DFT results

[hybrid DFT (HSE06)] monoclinic SnSb4Se7 (P21/m, #11): computed least direct gap = 0.98 eV, computed band gap with spin-orbit coupling = 0.66 eV, computed least direct gap with spin-orbit coupling = 0.91 eV
[DFT (r2SCAN)] tetragonal WCo2Ni (I4/mmm, #139): electrons per atom (filled shells, W 5d) = 5.1, band centre from the Fermi level (filled shells, W 5d) = -3.47 eV, electrons per atom (filled shells, Co 3d) = 7.8, band centre from the Fermi level (filled shells, Co 3d) = -2.47 eV, electrons per atom (filled shells, Ni 3d) = 8.8, band centre from the Fermi level (filled shells, Ni 3d) = -2.28 eV
[DFT (r2SCAN)] tetragonal AgIn5S4Se4 (P-42m, #111): hole mass (harmonic mean over directions) = 0.976 m_e
[r2SCAN+rVV10] Sr2As (I4/mmm) (remark: metallic, and in good metals electrons carry most of the heat): bulk over shear modulus = 1.36, longitudinal sound speed = 4.02 km/s, transverse sound speed = 2.45 km/s, mean sound speed = 2.71 km/s, Debye temperature = 253 K, minimum lattice thermal conductivity = 0.49 W/(m K)